ordered Mg0.2Zn0.8Te(312) surface (No. 82), against: ZnTe / band alignment in G0W0 (on r²SCAN's bands) / surface ionization energy (G0W0): 6.38 eV / surface G0W0 electron affinity: 3.53 eV / ΔE_c relative to ZnTe (G0W0): 0.01 eV / G₀W₀ VBO for holes coming from ZnTe: 0.19 eV / minimum carrier injection barrier from ZnTe in G0W0: 0.01 eV